With optB88-vdW, we obtain for ZnLiNaSe2 (Cm, monoclinic) a volume of the conventional unit cell of 214.5 Å³, a number of atoms in the cell of 10 and a volume per atom of 21.45 Å³.